formula  symmetry  theory  unit-cell volume [Å³]  number of formula units Z
NpCl4  I41/amd  GGA-PBEsol  503.0  4